GeTa2O6 (C2/c) by HSE06 => cell volume V 454.3 Å³, number of formula units Z 4, volume per atom 12.62 Å³
RbAuBr4 (C2/c) by r2SCAN+rVV10 => cell volume V 781.9 Å³, number of atoms in the cell 24
RaAuBi (P63/mmc) by r2SCAN+rVV10 => cell volume V (Z = 2) 204.9 Å³, volume per atom 34.15 Å³
Ni2Al (I4/mmm) by SevenNet-l3i5 (machine-learned potential) => cell volume V (Z = 2) 69.24 Å³
Nb8Si (I4/mmm) by HSE06 => cell volume V (Z = 2) 312.0 Å³
Li9Np2N8 (I4/mmm) by r²SCAN => cell volume V (Z = 2) 458.3 Å³
RbYIn2Br6 (R3) by r²SCAN => cell volume V (hexagonal axes, 30 atoms) 1184 Å³
Ta5V2C6Si (R3m) by r²SCAN => cell volume V (hexagonal axes) 478.9 Å³, number of atoms in the cell 42, volume per atom 11.40 Å³
Cd3HgS2Te2 (P3m1) by LDA => cell volume V 231.2 Å³, number of formula units Z 1
Pb3CdSe4 (C2/m) by PET-MAD-S 1.6 (machine-learned potential) => cell volume V 445.2 Å³, number of atoms in the cell 16
Ta5S2 (I4/mmm) by r2SCAN+rVV10 => cell volume V (Z = 2) 237.7 Å³
InGa2NSb2 (Cm) by r2SCAN-L => cell volume V (12 atoms) 283.5 Å³
La3ZrN4 (Cmmm) by r²SCAN => cell volume V 264.5 Å³, number of atoms in the cell 16, volume per atom 16.53 Å³
Pt2NiAuAl6 (P3m1) by r2SCAN+rVV10 => cell volume V (10 atoms) 155.5 Å³
Sn4Ge6S2Te7Se (Pm) by MACE-MPA-0 (machine-learned potential) => cell volume V (20 atoms) 567.9 Å³
NiRhF6 (P312) by MACE-MPA-0 (machine-learned potential) => cell volume V 96.29 Å³, number of formula units Z 1